compound & space group & theory & remark & result \\
\hline
Al4AsPO3 & P-6m2 & GGA-PBE & - & conventional cell volume (9 atoms) 131.0 Å³ \\
CrMoV2 & Cmmm & HSE & - & conventional cell volume 104.2 Å³; number of formula units Z 2 \\
Ga2MgGeN4 & I-42m & r2SCAN+rVV10 & - & conventional cell volume 184.0 Å³; number of formula units Z 2 \\
Ca2TiPbO6 & Fm-3m & GGA-PBE & - & conventional cell volume 535.9 Å³; number of atoms in the cell 40 \\
FeRe3 & P63/mmc & GGA-PBEsol & - & conventional cell volume (8 atoms) 107.6 Å³ \\
Mo2Mg5O8 & P-3 & r2SCAN+U & - & conventional cell volume 459.5 Å³; number of atoms in the cell 45 \\
Sc2SeO5 & Aem2 & HSE06+D3(BJ) & - & conventional cell volume 770.9 Å³; number of formula units Z 8 \\
W2P & I4/mcm & GGA-PBEsol & - & conventional cell volume (12 atoms) 167.7 Å³ \\
SmPtAs & P63/mmc & r²SCAN & - & conventional cell volume (12 atoms) 251.8 Å³ \\
Al3Cd2 & P-3m1 & PET-OMAD-S (machine-learned potential) & - & conventional cell volume (5 atoms) 104.5 Å³; volume per atom 20.90 Å³ \\
RhW & Pmma & GGA-PBEsol & - & conventional cell volume 57.74 Å³; number of atoms in the cell 4; volume per atom 14.43 Å³ \\
La3P2S & P-3m1 & MACE-MPA-0 (machine-learned potential) & - & conventional cell volume (6 atoms) 162.0 Å³ \\
IrBa2O4 & I4/mmm & HSE & - & conventional cell volume (14 atoms) 211.9 Å³; volume per atom 15.14 Å³ \\
CuPd6Mg2 & P42/mnm & r²SCAN & - & conventional cell volume 265.5 Å³; number of atoms in the cell 18 \\
PdPt & I41/amd & DFT-LDA & - & conventional cell volume 115.2 Å³; number of formula units Z 4 \\
Pb4Se3Te & Imm2 & r²SCAN & - & conventional cell volume 498.3 Å³; number of atoms in the cell 16; volume per atom 31.14 Å³ \\
AuTh & Cmcm & MACE-MPA-0 (machine-learned potential) & - & conventional cell volume 211.5 Å³; number of atoms in the cell 8; volume per atom 26.43 Å³ \\
Bi2Sc6PS3 & C2/m & GGA-PBEsol & - & conventional cell volume (24 atoms) 482.4 Å³ \\
TiFe & Pm-3m & PET-OMat-S (machine-learned potential) & - & conventional cell volume (Z = 1) 25.77 Å³ \\
Pd4SiGe & P-6m2 & MACE-MPA-0 (machine-learned potential) & - & conventional cell volume (6 atoms) 89.22 Å³ \\
TiCrN2 & P4/mmm & DFT-LDA & - & conventional cell volume 34.91 Å³; number of atoms in the cell 4 \\
C20H11NO2 & C2/c & r2SCAN+rVV10 & - & conventional cell volume 1255 Å³; number of formula units Z 4 \\
Sn2ReMoS8 & P3m1 & PBE+D3(BJ) & - & conventional cell volume 234.9 Å³; number of formula units Z 1 \\
Ag3Ni5 & Cmmm & HSE12s & doubtful: it relaxed to a cell whose proportions differ from the given one's by over 8% & conventional cell volume 234.8 Å³; number of formula units Z 2; volume per atom 14.67 Å³ \\